C16 Zr2Ni (space group I4/mcm) was studied in r2SCAN, where its interband ε2 (3 eV) equals 16 and its interband ε2 (5 eV) equals 8.4. Bi5Ca3 (space group I-4m2) was studied in r²SCAN+rVV10, where its interband ε2 (0.5 eV) equals 70, its interband ε2 (0.75 eV) equals 57, its interband ε2 (1 eV) equals 60, its interband ε2 (1.25 eV) equals 45, its interband ε2 (1.5 eV) equals 46 and its interband ε2 (2 eV) equals 25. AlGa2PdSc3Ge2 (space group Amm2) was studied in r2SCAN, where its interband ε2 (0.5 eV) equals 44, its interband ε2 (0.75 eV) equals 18, its interband ε2 (1 eV) equals 26, its interband ε2 (1.25 eV) equals 25, its interband ε2 (1.5 eV) equals 22 and its interband ε2 (2 eV) equals 23. CrW7 (space group R-3m) was studied in r2SCAN, where its interband ε2 (3 eV) equals 21 and its interband ε2 (5 eV) equals 21.